formula	space group	functional	remark	magnetic moment [μB per formula unit]
rock-salt CaO	Fm-3m	r²SCAN	-	0.00
Cu4Nb3WO12	Cm	r²SCAN	the magnetic order is undecided	1.0
Pr2GeAs	Cmcm	vdW-DF-cx	4f moments left out	0.00
ZrNi2Zn3	P6/mmm	r²SCAN	-	0.00
Mn4Hf2Si5	Ibam	GGA-PBE	-	0.00
tetragonal CuRh2O4	-	r2SCAN+U	-	1.00
CsNbMo2S6	Amm2	r2SCAN+rVV10	-	0.00
RhNi2Sn	P4/mmm	TASK	another spin order may be lower	1.03